| Formula | Symmetry | System | Theory | Remark | Result |
|---|---|---|---|---|---|
| HZO | Pc, no. 7 | point defect Ga_Hf, ordered alloy phase | HSE06 | some electrons of Ga_Hf(-3) may be the host's own; the host may rearrange around Ga_Hf(-3) | net spin magnetic moment ms at defect charge -3 0 Bohr magnetons |
| cubic RbKNaSb | F-43m, no. 216 | (110) facet, 11.5 Å thick film | r2SCAN | - | surface ionization potential (IP) 2.6 eV |
| beta-indium monoselenide | P6_3/mmc, no. 194 | point defect Ta_In, 1/16 substitution | r²SCAN+D3(BJ) | - | M_tot per cell 2 Bohr magnetons; highest spin moment of any atom 1.071 Bohr magnetons |
| film of tetragonal SrNb4O6(001) on cubic iron(100) | - | - | r²SCAN+rVV10 | - | work per unit area to separate the interface into two free surfaces 2.46 J m-2; shortest interatomic distance across the interface 2.02 Å; work function of SrNb4O6 minus that of Fe -1.02 eV |
| monoclinic MgZn3Se4 | Pm, no. 6 | - | PBEsol | - | directionally averaged hole effective mass (harmonic mean) 0.318 mₑ; polycrystalline shear modulus in the Voigt-Reuss-Hill approximation 23.05 GPa; Hill-averaged Young's modulus 61.25 GPa; ν (Hill average) 0.329; polycrystalline longitudinal elastic wave velocity vl 4.345 km/s |
| rhombohedral LaSb5O12 | R-3m, no. 166 | - | r2SCAN | - | ab-plane hole mass 1.7 mₑ; hole effective mass along the c axis 6.6 mₑ |
| SrPb2Sn3Te6 | C2/m | - | r²SCAN+rVV10 | - | E_above_hull 26 meV/atom; cohesive energy per atom 3.42 eV/atom; ρ 6.69 g cm⁻³; E_form (SOC) -0.583 eV/atom |
| tetragonal LaAgPF | P4/nmm, no. 129 | - | r2SCAN | - | calculated direct band gap 0.31 eV |